Computed values

Compound & Space group & Case & Theory & Remark & Result \\
\hline
Li2SnS3 & Imm2 & - & r2SCAN & - & hole mass (harmonic mean over directions) 1.308 m_e \\
Ga$_{9}$Rh$_{4}$Sc$_{11}$ & Cmmm, No. 65 & - & r2SCAN & - & formation energy -0.80 eV/atom \\
Al$_{12}$Cu$_{7}$Ca$_{2}$ & P$\bar{3}$, No. 147 & - & r2SCAN & - & states at the Fermi level 0.30 per eV per atom \\
PuLiSe$_{2}$ & R$\bar{3}$m, No. 166 & - & r2SCAN & - & hole mass (in the ab plane) 0.37 m_e; hole mass (along c) 3.2 m_e \\
TiNaCsO$_{3}$ & Cmcm, No. 63 & Ba incorporated on the Cs sublattice (Ba$_\text{Cs}$), under the most favorable growth conditions for the defect & r2SCAN with HSE06 band edges & further charges may be stable & formation energy with Fermi level at valence band top (charge +1) -3.52 eV; formation energy with Fermi level at valence band top (charge 0) 0.65 eV \\
a-B$_{40}$C$_{23}$N$_{10}$H$_{27}$ (at.%, density 1.783 g/cm³) & - & - & r2SCAN+rVV10 & a learned potential made the glass & Young's modulus 126.530 GPa; mean coordination 3.796; mean bond length 1.611 Å; formation energy -0.079 eV/atom; pressure -0.988 GPa \\
K3PO4 & Pnma & - & r2SCAN & - & vibrational free energy (50 K) 65 meV/atom; vibrational free energy (100 K) 63 meV/atom; vibrational free energy (200 K) 48 meV/atom; vibrational free energy (298 K) 26 meV/atom; vibrational free energy (600 K) -79 meV/atom; vibrational free energy (1000 K) -273 meV/atom \\
BeK$_{2}$SiSe$_{4}$ & Fddd, No. 70 & - & r2SCAN+rVV10 & - & formation energy -1.05 eV/atom \\
Li$_{6}$AsP & P$\bar{6}$m2, No. 187 & - & r2SCAN & - & energy above hull 3 meV/atom; cohesive energy 2.77 eV/atom; density 2.00 g/cm³ \\
Ag$_{4}$Te$_{2}$SeS$_{5}$ & Amm2, No. 38 & - & r2SCAN+rVV10 & - & resistivity times mean free path along worst axis 246 ×10⁻¹⁶ Ω m² \\
HgCdTe$_{2}$(112) (P$\bar{4}$m2) [zincblende (110)]/HfS$_{2}$(0001) (P$\bar{3}$m1) interface & - & - & r2SCAN+rVV10 with HSE06 band edges & - & valence offset (film less substrate) 1.52 eV; conduction offset (film less substrate) 0.11 eV \\
Pd$_{5}$Te$_{6}$ & C2/m, No. 12 & - & r2SCAN & - & states at Fermi level with spin-orbit coupling 0.61 per eV per atom \\
Rh$_{2}$Ti$_{2}$SbAs & Pm, No. 6 & N incorporated on the As sublattice (N$_\text{As}$), Wyckoff site 1a, x = 0.25, y = 0, z = 0.24 & HSE06 & - & transition level above valence band (-3/-4) 1.19 eV; transition level below conduction band (-3/-4) 0.30 eV \\
CrB-type SrSi & Cmcm & - & r2SCAN & - & plasma frequency 2.27 eV; rms Fermi velocity 4.45 ×10⁵ m/s; resistivity times mean free path 45.2 ×10⁻¹⁶ Ω m²; lowest plasma frequency 1.39 eV; highest plasma frequency 3.00 eV; resistivity times mean free path along best axis 27.9 ×10⁻¹⁶ Ω m² \\
Zn$_{2}$Ir$_{2}$CoMnTa$_{2}$ & P$\bar{4}$m2, No. 115 & - & r2SCAN & - & elastic constant (C11) 345 GPa; elastic constant (C12) 88.6 GPa; elastic constant (C13) 187 GPa; elastic constant (C33) 228 GPa; elastic constant (C44) 130 GPa; elastic constant (C66) 34.7 GPa \\
PaSeBr$_{2}$ & P2$_{1}$/m, No. 11 & - & r2SCAN+rVV10 & - & mean electron effective mass 14.00 m_e \\
SnHSe$_{2}$ & Pm, No. 6 & - & r2SCAN+rVV10 & - & band centre from the valence band top (filled shells, Se 4p) -3.13 eV \\
Pt$_{3}$CaAs & I4mm, No. 107 & - & r2SCAN & - & nearest neighbours (Pt–As) 2.32 Å; nearest neighbours (Ca–Pt) 3.00 Å \\
AuGaCr4S8 & F-43m & - & r2SCAN & - & field gradient Vzz (Ga) 0.26 ×10²¹ V/m²; field gradient's asymmetry (Ga) 0.00; quadrupole coupling size (Ga) 1.07 MHz; highest NQR line (Ga) 0.535 MHz; field gradient Vzz (Cr) -0.58 ×10²¹ V/m²; field gradient's asymmetry (Cr) 0.30 \\
CuAgCa$_{2}$F$_{8}$ & P$\bar{1}$, No. 2 & - & r2SCAN & - & volume 13.3 Å³/atom \\
K$_{3}$MoP$_{2}$O$_{8}$ & P$\bar{3}$m1, No. 164 & - & r2SCAN+U & - & distance to the next valence band of its spin 0.20 eV \\
La2(SO4)3 & R-3c & - & HSE06 & - & theoretical least direct gap 7.46 eV; theoretical band gap with spin-orbit coupling 7.39 eV \\
Y5GaAl4 & P4/mmm & - & r2SCAN & - & reflectance (450 nm) 60 %; reflectance (550 nm) 63 %; reflectance (633 nm) 62 %; reflectance (650 nm) 62 % \\
ZrTl$_{3}$F$_{7}$ & R3m, No. 160 & - & r2SCAN shifted to the HSE06 gap & - & refractive index at 589 nm (across c) 1.84; refractive index at 589 nm (along c) 1.78 \\
Ti7MoN8 & Fm-3m & - & r2SCAN & - & states at the Fermi level per eV per atom of its element (Ti 3d) 0.62; states at the Fermi level per eV per atom of its element (Mo 4d) 1.03; states at the Fermi level per eV per atom of its element (N 2p) 0.12 \\
LaIr2B2N & I4/mmm & -0.8% uniaxial strain along [001] & r2SCAN+rVV10+SOC & - & density of states within about 0.2 eV of the Fermi level 0.175 states/eV per atom; energy relative to the unstrained cell 0.622 meV/atom; uniaxial stress, positive in tension -1.879 GPa \\
cesium tribromide & Pnma, No. 62 & - & r2SCAN and r2SCAN+rVV10 & - & electronic permittivity 3.47; ionic permittivity 2.88; refractive index 1.86; birefringence 0.405; reflectance below the gap 0.091; electronic polarisability 16.3 Å³ per formula unit \\
TiDy$_{2}$O$_{5}$ & Pnma, No. 62 & - & r2SCAN & - & elastic constant (C11) 218 GPa; elastic constant (C12) 96.7 GPa; elastic constant (C13) 105 GPa; elastic constant (C22) 260 GPa; elastic constant (C23) 125 GPa; elastic constant (C33) 249 GPa \\
CaBi & P63/mmc & - & r2SCAN+rVV10 & - & field gradient Vzz (Ca) -0.47 ×10²¹ V/m²; field gradient's asymmetry (Ca) 0.00; quadrupole coupling size (Ca) 0.462 MHz; highest NQR line (Ca) 0.099 MHz; field gradient Vzz (Bi) 96.5 ×10²¹ V/m²; field gradient's asymmetry (Bi) 0.00 \\
chalcopyrite silver aluminum telluride & - & carriers: electrons & a model fitted to full electron-phonon transport (PBEsol, on bands fitted to HSE06's, with spin-orbit coupling) & - & best power factor with electrons, as a mean over directions, by a model fitted to full matrix elements 10 μW/(cm K²) \\
Ag2BeSnSe4 & I-4 & - & r2SCAN+rVV10 & - & bulk modulus 59 GPa \\
RhScSr$_{2}$O$_{6}$ & Fm$\bar{3}$m, No. 225 & - & r2SCAN & - & highest NQR line (O) 1.30 MHz \\